DFT (r2SCAN) run on Al2CuZn (R-3m, #166) finished: plasma energy ħω_p = 7.78 eV, √⟨v_F²⟩ = 10.9 ×10⁵ m/s, product of resistivity and mean free path = 9.44 ×10⁻¹⁶ Ω m², smallest intraband plasma frequency = 5.89 eV, largest principal plasma frequency = 8.57 eV, ρλ product along the best axis = 8.13 ×10⁻¹⁶ Ω m²
DFT (r2SCAN) run on CuGaHfSc (F-43m, #216) finished: plasma energy ħω_p = 3.20 eV, √⟨v_F²⟩ = 3.72 ×10⁵ m/s, product of resistivity and mean free path = 18.9 ×10⁻¹⁶ Ω m², degree of spin polarization of the current = -47 %
DFT (r2SCAN) run on Hf2ZnGa (Amm2) finished: plasma energy ħω_p = 4.89 eV, √⟨v_F²⟩ = 5.27 ×10⁵ m/s, product of resistivity and mean free path = 11.3 ×10⁻¹⁶ Ω m², smallest intraband plasma frequency = 3.95 eV, largest principal plasma frequency = 6.33 eV, ρλ product along the best axis = 7.02 ×10⁻¹⁶ Ω m²
DFT (r2SCAN) run on MgPd14Sb (P4/mmm) finished: plasma energy ħω_p = 3.79 eV, √⟨v_F²⟩ = 2.81 ×10⁵ m/s, product of resistivity and mean free path = 11.0 ×10⁻¹⁶ Ω m², smallest intraband plasma frequency = 3.48 eV, largest principal plasma frequency = 3.93 eV, ρλ product along the best axis = 10.5 ×10⁻¹⁶ Ω m²
DFT (r2SCAN) run on Ni2RhZn (Cmmm, #65) finished: plasma energy ħω_p = 5.90 eV, √⟨v_F²⟩ = 4.29 ×10⁵ m/s, product of resistivity and mean free path = 6.45 ×10⁻¹⁶ Ω m², smallest intraband plasma frequency = 5.16 eV, largest principal plasma frequency = 6.66 eV, ρλ product along the best axis = 5.20 ×10⁻¹⁶ Ω m²
DFT (r2SCAN) run on MgPd3 (I4/mmm, #139) finished: plasma energy ħω_p = 3.81 eV, √⟨v_F²⟩ = 4.31 ×10⁵ m/s, product of resistivity and mean free path = 16.7 ×10⁻¹⁶ Ω m², smallest intraband plasma frequency = 3.79 eV, largest principal plasma frequency = 3.85 eV, ρλ product along the best axis = 15.8 ×10⁻¹⁶ Ω m²
DFT (r2SCAN) run on Ni5Rh4 (I4/mmm, #139) finished: plasma energy ħω_p = 5.15 eV, √⟨v_F²⟩ = 3.77 ×10⁵ m/s, product of resistivity and mean free path = 9.04 ×10⁻¹⁶ Ω m², smallest intraband plasma frequency = 4.94 eV, largest principal plasma frequency = 5.54 eV, ρλ product along the best axis = 7.53 ×10⁻¹⁶ Ω m²
DFT (r2SCAN) run on Rh4SiZn3 (R-3m, #166) finished: plasma energy ħω_p = 5.62 eV, √⟨v_F²⟩ = 7.61 ×10⁵ m/s, product of resistivity and mean free path = 12.4 ×10⁻¹⁶ Ω m², smallest intraband plasma frequency = 5.15 eV, largest principal plasma frequency = 5.84 eV, ρλ product along the best axis = 11.8 ×10⁻¹⁶ Ω m²
DFT (r2SCAN) run on MgNiSn (Pnma) finished: plasma energy ħω_p = 4.49 eV, √⟨v_F²⟩ = 6.01 ×10⁵ m/s, product of resistivity and mean free path = 15.4 ×10⁻¹⁶ Ω m², smallest intraband plasma frequency = 4.36 eV, largest principal plasma frequency = 4.75 eV, ρλ product along the best axis = 13.6 ×10⁻¹⁶ Ω m²
DFT (r2SCAN) run on Bi2Pd3Sb (Cmcm, #63) finished: plasma energy ħω_p = 5.66 eV, √⟨v_F²⟩ = 8.00 ×10⁵ m/s, product of resistivity and mean free path = 13.1 ×10⁻¹⁶ Ω m², smallest intraband plasma frequency = 5.52 eV, largest principal plasma frequency = 5.83 eV, ρλ product along the best axis = 11.9 ×10⁻¹⁶ Ω m²
DFT (r2SCAN) run on SnThZr2 (Cmcm, #63) finished: plasma energy ħω_p = 2.42 eV, √⟨v_F²⟩ = 2.86 ×10⁵ m/s, product of resistivity and mean free path = 26.6 ×10⁻¹⁶ Ω m², smallest intraband plasma frequency = 1.81 eV, largest principal plasma frequency = 2.87 eV, ρλ product along the best axis = 18.5 ×10⁻¹⁶ Ω m²
DFT (r2SCAN) run on Al2NY6 (Fm-3m, #225) finished: plasma energy ħω_p = 2.67 eV, √⟨v_F²⟩ = 2.79 ×10⁵ m/s, product of resistivity and mean free path = 20.7 ×10⁻¹⁶ Ω m²